Simulation summary

| Compound | Symmetry | Case | Method | Remark | Result |
|---|---|---|---|---|---|
| Li2LaPuF8 | I-4 | - | r²SCAN | - | energy separation to the next valence band of the same spin 0.32 eV |
| orthorhombic PtO2(110) on top of cubic LaAlO3(110) | - | - | r²SCAN+rVV10 | - | ideal work of separation 2.16 J/m2; minimum distance across the interface d_min 2.01 Å; interfacial dipole shift 2.05 eV |
| SiBr4 | I-43m | at 0.5 GPa | PBEsol+D3(BJ) | - | hole effective mass (harmonic mean over directions) 1.550 mₑ |
| ordered Mg0.75Zn0.25In2S4 | Pm | - | r²SCAN+rVV10 | - | modulus of rigidity 29 GPa; Young's modulus of elasticity 78 GPa |
| C11H21AuCl4N2 | Cmc21 | - | r²SCAN+rVV10 | - | formation energy per atom -0.24 eV per atom |
| Rb2PbUTe4 | P2/m | - | r²SCAN+rVV10 | - | hole effective mass along b 0.44 mₑ; [101] hole mass 22 mₑ |
| cubic LaRh2(100) on top of cubic SrTl(100) | - | - | r²SCAN+rVV10 | - | ideal work of separation 2.35 J/m2; minimum distance across the interface d_min 2.60 Å; work function of LaRh2 minus that of SrTl -0.000811 eV |
| Ra2TeSe2 | I4/mmm | - | r²SCAN+rVV10 | - | ab-plane hole mass 0.68 mₑ; hole effective mass along the c axis 1.6 mₑ |
| SrAuGa | P-6m2 | - | r²SCAN | metallic, and in good metals electrons carry most of the heat | B/G 2.38; speed of longitudinal sound waves 3.27 km s⁻¹; S-wave velocity V_S 1.70 km s⁻¹; Debye sound velocity v_D 1.90 km s⁻¹; Θ_D 193 K; amorphous limit of the lattice thermal conductivity 0.43 W m-1 K-1 |
| Zr3In2Al | P4/mmm | Sn substitutional on Al, 1-in-4 replacement | r²SCAN | - | substitution energy E_sub 0.02 eV |
| Sc4Pd2AuZn(10-11) surface | R-3m | top layer a half layer of Zn, then Sc | r²SCAN | - | mean in-plane tensile surface stress 0.9 N/m |
| Y2PTe | R3m | - | r²SCAN+rVV10 | - | Fermi-level density of states 0.49 per eV per atom |